Calculations on Mo₃FeAl₂C₂ (Cm) with PET-OMat-S (machine-learned potential) yield a cell volume V of 203.1 Å³, a number of formula units Z of 2 and a volume per atom of 12.69 Å³. With rev-vdW-DF2, we obtain for P₂S₃O₂ (C2/c) a cell volume V of 514.7 Å³, a number of formula units Z of 4 and a volume per atom of 18.38 Å³.